HSE06 + SOC predicts that holes in aluminum phosphate (space group P21, #4) has a S (300 K, doping 1e+18 cm⁻³) of 710 μV/K, a S (300 K, doping 1e+19 cm⁻³) of 512 μV/K, a S (300 K, doping 1e+20 cm⁻³) of 314 μV/K and a S (300 K, doping 1e+21 cm⁻³) of 124 μV/K. DFT-r2SCAN gives Hf6O (space group R-3, #148) a mass density of 13.28 g/cm3, an E_hull (compound itself excluded from the hull) of -23 meV/atom, an atomisation energy per atom of 6.73 eV per atom and a Fermi-level density of states of 0.26 per eV per atom. r2SCAN+U gives strontium cobaltite (space group P63/mmc, #194) a Co local moment of 0.96 Bohr magnetons. Experiment gives SrCoO3 (cubic perovskite, Pm-3m) an ordered moment of 2.5 μB (single crystal, for Co, high-pressure synthesis). r2SCAN+rVV10 predicts that Gd2GeCl2 (space group P-3m1, #164) (calculated at 300 K) has a phononic part of the thermal conductivity of 5.8 W/(m·K), a κ_lat without phonon-isotope scattering of 5.9 W/(m·K), a lattice thermal conductivity at a grain size of 100 nm of 3.9 W/(m·K), a lattice thermal diffusivity (D_lat) of 3.9 mm²/s, an isochoric volumetric heat capacity of 1.48 MJ/(m³ K) and a heat-capacity-weighted relative anharmonic linewidth (% of phonon frequency) of 0.95. DFT-r2SCAN gives Hf4Al11Si (space group Pmmm, #47) an imaginary part of the interband dielectric function at 0.5 eV of 38, an imaginary part of the interband dielectric function at 0.75 eV of 27, an imaginary part of the interband dielectric function at 1 eV of 30, an imaginary part of the interband dielectric function at 1.25 eV of 28, an imaginary part of the interband dielectric function at 1.5 eV of 32 and an imaginary part of the interband dielectric function at 2 eV of 31. r2SCAN + SOC gives conduction electrons in LaSc(BO3)2 (space group R-3, #148) (remark: The electrons are so heavy that they may hop rather than move in bands, which the calculation assumes) a S (300 K, doping 1e+18 cm⁻³) of -828 μV/K, a S (300 K, doping 1e+19 cm⁻³) of -630 μV/K, a S (300 K, doping 1e+20 cm⁻³) of -431 μV/K and a S (300 K, doping 1e+21 cm⁻³) of -232 μV/K. DFT-r2SCAN gives NaPbCu2Br6 (space group C2/c) a mean Cu spin moment together with the spin it induces in its surroundings of 0.49 Bohr magnetons. r2SCAN+rVV10 gives KZnAs (space group P63/mmc, #194) (calculated at 300 K) a κ_L ∥ a (within one 100 nm grain) of 4.0 W/(m·K), a κ_L along b in a single 100 nm grain of 4.0 W/(m·K) and a κ_L along c in a single 100 nm grain of 1.1 W/(m·K). r2SCAN shifted to the HSE06 gap predicts that CsKFe4S6 (space group Amm2, #38) has a static refractive index n(0) of 2.38, an optical dielectric constant of 5.66, a real part of the complex refractive index at 589 nm of 2.70, an optical anisotropy Δn in the long-wavelength limit of 0.431, a birefringence at a wavelength of 589 nm of 0.626 and a direct optical absorption onset E_onset at 1 μm⁻¹ of 2.50 eV. r2SCAN+rVV10 predicts that KNaAsSe3 (space group Cmcm, #63) has an orbital-resolved DOS at E_F for As 4s (eV⁻¹ per As atom) of 0.060, an orbital-resolved DOS at E_F for As 4p (eV⁻¹ per As atom) of 0.079 and an orbital-resolved DOS at E_F for Se 4p (eV⁻¹ per Se atom) of 0.089. DFT-PBEsol predicts that a SrCaAuAg(110) slab (space group F-43m, #216) (10.5 Å thin film) (remark: doubtful) has a near-Fermi-level density of states (DOS, window half-width ≈ 0.2 eV) of 0.757 states/eV per atom. r2SCAN+rVV10 gives (NH3OH)3PO4 (space group R3c, #161) an average N Bader charge of -0.66 e, an average H Bader charge of 0.55 e, an average P Bader charge of 3.86 e and an average O Bader charge of -1.22 e. r2SCAN+rVV10 with HSE06 band edges gives Se on Sn's site in Mg4SnSe6 (space group Cc) (in the growth that favours it most) a formation energy for E_F in the middle of the band gap of 1.36 eV. DFT-r2SCAN gives Sr(BF4)(PF6) (space group P-62m, #189) (remark: signs depend on the cell's orientation) a frequency-doubling coefficient d11 of 0.01 pm/V. DFT-r2SCAN gives HoPaSi2O8 (space group I-4m2) an in-plane (ab) hole effective mass of 2.3 m_0 and a hole effective mass along [001] of 4.1 m_0. r2SCAN + SOC gives electrons in Cu2InAlSe4 (space group I-42m) (remark: The undoped crystal's own electrons and holes change the coefficient by 10 μV/K or more up to 10¹⁸ per cm³ at 600 K and up to 10¹⁹ at 900 K, and the second set's often at heavier doping and lower temperature too. Those values hang on the gap, and on giving electrons and holes the same relaxation time. r2SCAN usually makes a gap too narrow. HSE06 gives these bands a gap of 1.14 eV) a maximum PF/τ at 300 K with a Seebeck coefficient of at least 100 μV/K in magnitude of 1.1 ×10¹⁰ W/(m K² s), a maximum PF/τ at 600 K with a Seebeck coefficient of at least 100 μV/K in magnitude of 3.3 ×10¹⁰ W/(m K² s) and a maximum PF/τ at 900 K with a Seebeck coefficient of at least 100 μV/K in magnitude of 14 ×10¹⁰ W/(m K² s). DFT-r2SCAN predicts that La3CoGe3 (space group C2/m, #12) has an average vacancy-set energy of 1.55 eV. DFT-r2SCAN gives Pd8AsTe2 (space group C2/m, #12) an imaginary part of the interband dielectric function at 3 eV of 12 and an imaginary part of the interband dielectric function at 5 eV of 6.1. r2SCAN+rVV10 gives YTeF (space group P4/nmm, #129) an E_above_hull of 94 meV/atom, an atomisation energy per atom of 5.44 eV per atom, a mass density of 6.37 g/cm3 and a ΔH_f (incl. SOC) of -2.856 eV per atom. DFT-r2SCAN gives UMoO6 (space group P21/c) a number of electrons in occupied 2p states per O atom of 4.6 and an occupied O 2p band centre relative to the VBM of -2.04 eV. DFT-r2SCAN predicts that LaPdGe (space group P-6m2) has an unscreened intraband plasma energy of 2.67 eV, a lowest bare plasma energy over all polarisations of 1.61 eV, a first (lowest) plasmon energy of 13.36 eV, a −Re(ε)/Im(ε) at a wavelength of 633 nm of 0.09, a total solar absorptance of an opaque surface of 49 % and a light transmittance τ_v of a 10 nm layer of 42 %. DFT-r2SCAN gives Ba2LuBiO6 (space group R-3, #148) a formation energy per atom of -2.68 eV per atom. DFT-r2SCAN predicts that TiRh5Al4 (space group P4/mmm, #123) has a modulus of elasticity in shear of 103 GPa, a Young's modulus of 267 GPa, a Poisson coefficient of 0.29, a mass density of 8.22 g/cm3, an incompressibility K of 213 GPa and a universal anisotropy factor A_U of 0.20. MS2 gives ruthenium sesquisilicide (space group Pbcn, #60) a theoretical band gap E_g of 0.75 eV. Experiment gives it a band gap of 1.1 eV (300 K). r2SCAN+rVV10 gives RhAuBi4 (space group C2/c, #15) a theoretical band gap E_g of 0.00 eV. r2SCAN+rVV10 gives Ba3As2P (space group P-62m, #189) a linear pressure coefficient of E_g of 14.6 meV/GPa, a theoretical volume deformation potential of the band gap a_V of -0.57 eV, a theoretical rate of change of the minimum vertical gap with the natural logarithm of volume of 0.64 eV and an incompressibility K of 39.2 GPa. r2SCAN+rVV10 gives C16H14CoN8 (space group P21/c, #14) an average Co Bader charge of 1.44 e, an average C Bader charge of 0.56 e, an average N Bader charge of -1.41 e and an average H Bader charge of 0.06 e. DFT-r2SCAN predicts that Y3AgGa12 (space group P4/mmm, #123) has a number of electrons in occupied 4d states per Y atom of 2.4, a centroid of the occupied Y 4d PDOS (E_F = 0) of -2.66 eV, a number of electrons in occupied 4d states per Ag atom of 9.7, a centroid of the occupied Ag 4d PDOS (E_F = 0) of -5.52 eV, a number of electrons in occupied 4s states per Ga atom of 1.1 and a centroid of the occupied Ga 4s PDOS (E_F = 0) of -6.01 eV. DFT-r2SCAN predicts that neodymium oxytelluride (space group I4/mmm, #139) has a V_zz at the O nucleus of 0.76 ×10²¹ V/m², an asymmetry parameter of the electric field gradient at O of 0.00, a magnitude of C_Q(O) of 0.471 MHz and an O NQR frequency ν_NQR (highest line) of 0.141 MHz. r2SCAN+U+rVV10 gives KAg2VCl6 (space group R3, #146) an in-plane (ab) hole effective mass of 4.9 m_0 and a hole effective mass along [001] of 5.6 m_0. DFT-r2SCAN gives TaNbAuC (space group R3m, #160) a density of states at the Fermi energy including spin-orbit interaction of 0.66 per eV per atom. r2SCAN+rVV10 gives C9H10BrNO4S (space group P-1, #2) a C44 of 6.5 GPa, a C55 of 8.5 GPa, a C66 of 7.7 GPa, a C14 of -1.2 GPa, a C15 of 1.4 GPa and a C16 of 2.2 GPa.